First-principles data

CuAuIn2S4 (Fmm2); r2SCAN meta-GGA; size of the In NMR quadrupolar coupling C<sub>Q</sub> 103 MHz; highest zero-field quadrupole resonance frequency of the In nuclei 16.3 MHz